DFT results

r2SCAN meta-GGA predicts that Ru₃Co (space group Pmmn) has a K0 of 286 GPa.

r2SCAN meta-GGA predicts that Mg5PdZn4 (space group P4/mmm) has a K0 of 64 GPa.